Al₅IrTi₄ (space group P4/mmm, No. 123) by HSE06 -> atomic volume 16 Å3/atom
Ca2Pd3PtGa4 (space group P-4m2) by r2SCAN -> R at λ = 450 nm 58 %, R at λ = 550 nm 72 %, R at λ = 633 nm 75 %, R at λ = 650 nm 75 %
Li₃Se₄V (space group P4̄3m, No. 215) by r²SCAN+rVV10 -> energy above the convex hull 59 meV/atom, cohesive energy (E_coh) 3.64 eV/atom, crystal density 2.86 g/cm^3
GePSbSe (space group R3m, No. 160) by r²SCAN+rVV10 -> modulus of rigidity (G) 24 GPa, Young's modulus 58 GPa
Pd6Ge2P (space group P-62m) by r2SCAN -> 4d orbital population per Pd atom (occupied states) 9.2, band center ε_4d − EF of occupied Pd states -3.83 eV, 4s orbital population per Ge atom (occupied states) 1.4, band center ε_4s − EF of occupied Ge states -9.72 eV, 4p orbital population per Ge atom (occupied states) 2.7, band center ε_4p − EF of occupied Ge states -4.54 eV
cubic ZnSe(100)/tetragonal ZnSiAs₂(100) interface, coincidence cell 3 by r²SCAN+rVV10 with HSE06 band edges (remark: not checked against measurements) -> VBM of ZnSe relative to ZnSiAs₂ -0.53 eV, CBM of ZnSe relative to ZnSiAs₂ 0.11 eV
AmCrO₆Te (space group P3̄1c, No. 163) by r²SCAN+U shifted to the HSE06 gap -> real part of the refractive index at 589 nm with the electric field perpendicular to c 1.99, RI at 589 nm (along c) 1.96
AuB₅Rh₈ (space group C2/m, No. 12) by r2SCAN -> bandgap calculated with spin–orbit coupling (SOC) 0.00 eV
Au₅CuSc₆ (space group Cmmm, No. 65) by r2SCAN -> N(EF) including spin-orbit coupling 0.66 per eV per atom
Rb2FeF5 (space group P4/mmm) by r²SCAN+U shifted to the HSE06 gap -> long-wavelength index of refraction 1.44, electronic dielectric constant 2.07, index of refraction at 589 nm 1.45, long-wavelength birefringence 0.010, birefringence Δn at 589 nm 0.012, Vd 55
LaPS₄ (space group I4₁/acd, No. 142), Cl-on-S substitution (ClS), on the 32g position, fractional coordinates 0.1, 0.11, 0.0 by r²SCAN+rVV10 with HSE06 band edges -> FWHM at 300 K of the luminescence from hole capture by a centre of charge 0 0.60 eV
GeLa₆Sn₂Te₃ (space group C2/m, No. 12) by r²SCAN+rVV10 -> N(EF) including spin-orbit coupling 0.15 per eV per atom
HfS₂Se₂Zr (space group C2/m, No. 12) by rVV10 -> atomic volume 25 Å3/atom
Cu3Co (space group Immm) by N12 -> net magnetization 0.3 μB/atom
NaAl(PO4)F (space group C2/c), at 600 K by r2SCAN -> lattice thermal conductivity (kL) 3.3 W/m-K, lattice thermal conductivity without isotope scattering 3.3 W/m-K, lattice thermal conductivity at a crystallite size of 100 nm 3.0 W/m-K, phonon thermal diffusivity 0.95 mm²/s, isochoric heat capacity Cv 3.53 MJ/(m³ K), heat-capacity-weighted mean anharmonic linewidth relative to frequency (%) 5.5
S₂SeSn₅Te₂ (space group R3̄m, No. 166), -0.8% biaxial strain parallel to (0001) by r2SCAN -> ε⊥ (normal to the (0001) plane) 0.817 %